Simulation summary

monoclinic ordered MnI2.5Cl0.5 in Pm / r²SCAN+U+rVV10 / volume: 34 Å³ per atom